Computed values

Calculations on Li3MgO (No. 166) with HSE06 yield a unit-cell volume (hexagonal axes, Z = 3) of 206.1 Å³.
Calculations on AsB3O6 (No. 5) with r2SCAN yield a unit-cell volume (Z = 2) of 214.3 Å³.
With r2SCAN, we obtain for Rb2PuAs2O6 (C2/m) a unit-cell volume (22 atoms) of 455.0 Å³.
With PBEsol, we obtain for Na (Im-3m) a unit-cell volume (2 atoms) of 72.65 Å³ and a volume per atom of 36.33 Å³.
Calculations on Na2HgS2 (No. 139) with r2SCAN yield a unit-cell volume (10 atoms) of 258.6 Å³ and a volume per atom of 25.86 Å³.
With r2SCAN, we obtain for Sc2RuB6 (No. 55) a unit-cell volume (36 atoms) of 343.1 Å³.
With PET-OMat-S (machine-learned potential), we obtain for Cu3NiSe2S2 (No. 35) a unit-cell volume of 315.8 Å³, a number of formula units Z of 2 and a volume per atom of 19.74 Å³.
With PBEsol, we obtain for Sc4InBN6 (No. 8) a unit-cell volume (24 atoms) of 270.5 Å³.
With r²SCAN+rVV10, we obtain for CoRhO2(OH)2 (No. 6) a unit-cell volume of 59.68 Å³, a number of formula units Z of 1 and a volume per atom of 7.460 Å³.
Calculations on MnVS3 (No. 11) with r2SCAN yield a unit-cell volume of 175.7 Å³ and a number of atoms in the cell of 10.
With PBEsol, we obtain for B3PAsSb (No. 156) a unit-cell volume of 85.64 Å³ and a number of formula units Z of 1.
Calculations on SrPbHf2O6 (No. 123) with MS2 yield a unit-cell volume (10 atoms) of 138.4 Å³.
Calculations on AgZn2AlSe4 (No. 121) with r2SCAN yield a unit-cell volume (Z = 2) of 378.6 Å³.
Calculations on WMoS4 (No. 35) with r²SCAN+D3(BJ) yield a unit-cell volume of 218.2 Å³ and a number of formula units Z of 2.
With LDA, we obtain for Li2MoO3(TeO3) (No. 14) a unit-cell volume (40 atoms) of 454.8 Å³.
With r2SCAN, we obtain for MoMnFeGa (No. 216) a unit-cell volume (Z = 4) of 197.2 Å³.
With r2SCAN, we obtain for LuTiGa (No. 129) a unit-cell volume (6 atoms) of 122.4 Å³.
With PBEsol, we obtain for LiBGeO4 (No. 82) a unit-cell volume of 142.5 Å³, a number of formula units Z of 2 and a volume per atom of 10.18 Å³.
Calculations on MoSSe (No. 164) with PBE+D3(BJ) yield a unit-cell volume (6 atoms) of 110.9 Å³.
With LDA, we obtain for rock-salt zirconium monoboride (No. 225) a unit-cell volume of 112.4 Å³, a number of formula units Z of 4 and a volume per atom of 14.04 Å³.
With r²SCAN+rVV10, we obtain for NeCs2PdI6 (No. 225) a unit-cell volume (40 atoms) of 1556 Å³.
Calculations on Sr2ZrPt3Sb4 (No. 115) with AM05 yield a unit-cell volume of 237.8 Å³ and a number of formula units Z of 1.
Calculations on IrCoGeSi (No. 4) with MACE-MPA-0 (machine-learned potential) yield a unit-cell volume (Z = 2) of 102.9 Å³ and a volume per atom of 12.87 Å³.
Calculations on TaAg3 (No. 221) with PET-OMAD-S (machine-learned potential) yield a unit-cell volume of 67.86 Å³ and a number of formula units Z of 1.
Calculations on Ga5N3As2 (No. 160) with PET-OMat-S (machine-learned potential) yield a unit-cell volume (hexagonal axes) of 479.3 Å³ and a number of formula units Z of 3.
Calculations on CaLa2InN (No. 123) with HSE06 yield a unit-cell volume of 130.7 Å³ and a number of formula units Z of 1.
With PBE+U, we obtain for Ca3MnVO6 (No. 167) a unit-cell volume (hexagonal axes) of 817.7 Å³, a number of atoms in the cell of 66 and a volume per atom of 12.39 Å³.
With r2SCAN, we obtain for BiGaTeO6 (No. 149) a unit-cell volume of 115.8 Å³ and a number of formula units Z of 1.
Calculations on Mg2HgPAs (P3m1) with PBE yield a unit-cell volume (5 atoms) of 106.8 Å³.
Calculations on Na2HgPdF6 (No. 14) with r2SCAN yield a unit-cell volume of 278.8 Å³ and a number of formula units Z of 2.
Calculations on Y2CuZnAs2O2 (No. 115) with r2SCAN yield a unit-cell volume of 134.4 Å³ and a number of atoms in the cell of 8.
Calculations on Y2FeAl4Ge2 (No. 139) with r2SCAN yield a unit-cell volume of 333.9 Å³, a number of formula units Z of 2 and a volume per atom of 18.55 Å³.